First-principles data

DFT-r2SCAN run on B1 Hf4 N3 (Pm-3m, cubic) finished: Poisson's ratio (Hill) = 0.213, polycrystalline longitudinal sound velocity = 6.160 km/s, polycrystalline transverse sound velocity = 3.721 km/s, θ_D^el = 534.7 K
DFT-PBEsol run on HfFeIrGa (F-43m) finished: Poisson's ratio (Hill) = 0.301, polycrystalline longitudinal sound velocity = 4.972 km/s, polycrystalline transverse sound velocity = 2.655 km/s, θ_D^el = 363.6 K, mean Fermi velocity ⟨v_F⟩ = 2.581 10⁵ m/s
MACE-MPA-0 (machine-learned potential) run on Cr1 Fe1 Ge2 (Fm-3m, cubic) finished: Poisson's ratio (Hill) = 0.409, polycrystalline longitudinal sound velocity = 3.491 km/s, polycrystalline transverse sound velocity = 1.371 km/s, θ_D^el = 197.0 K
DFT-PBEsol run on Sn1 V6 W1 (Pm-3, cubic) finished: Poisson's ratio (Hill) = 0.312, polycrystalline longitudinal sound velocity = 5.919 km/s, polycrystalline transverse sound velocity = 3.093 km/s, θ_D^el = 425.1 K
DFT-PBEsol run on Ge1 La2 Pt1 (Amm2, orthorhombic) finished: Poisson's ratio (Hill) = 0.351, polycrystalline longitudinal sound velocity = 3.515 km/s, polycrystalline transverse sound velocity = 1.685 km/s, θ_D^el = 192.1 K